formula, symmetry, system, functional, hole deformation potential [eV]
Zn3TeS2, Cc, -, "strained cells' levels (r2SCAN, without spin-orbit coupling)", 2.0
CdSb2, I4_122, "temperature: 300, bands: hse06, carriers: holes, doping: 19", "strained cells' levels (r2SCAN, without spin-orbit coupling)", 1.0